DFT results

[DFT (PBEsol)] zinc-blende GaN: volume of the conventional unit cell = 90.92 Å³, number of formula units Z = 4, volume per atom = 11.37 Å³
[GFN1-xTB (tight binding)] AlB4N2P3 (No. 160): unit-cell volume (hexagonal axes, 30 atoms) = 318.5 Å³, volume per atom = 10.62 Å³